Computed values

compound; symmetry; method; result
trigonal CuNi2CoTe8; P-3m1; r2SCAN+rVV10; "conventional cell volume (12 atoms) 271.9 Å³; volume per atom 22.66 Å³"
GeSnSi4N8; Pm; PBEsol; volume of the unit cell (14 atoms) 162.6 Å³
tetragonal BaSrO2; P4/mmm; PBE; "volume of the conventional unit cell (4 atoms) 80.20 Å³; volume per atom 20.05 Å³"
AuSH; P-1; r2SCAN+D3(BJ); "unit cell volume (Z = 2) 113.8 Å³; volume per atom 18.96 Å³"